Computed values

A neutral Mn vacancy in MnCo2Sn (P4/mmm) (32-atom cell) was studied in PBEsol, where its DOS within ~0.4 eV of EF equals 0.754 states/eV per atom, its spin polarization near the Fermi level equals 23.96 %, its M_tot per cell equals 33.19 μB and its maximum spin magnetic moment on a single atom equals 3.141 μB.
LaCo4Ga6 (P-6m2, #187) was studied in r²SCAN, where its ⟨q_Bader⟩(La) equals 1.48 e, its ⟨q_Bader⟩(Co) equals -0.44 e and its ⟨q_Bader⟩(Ga) equals 0.05 e.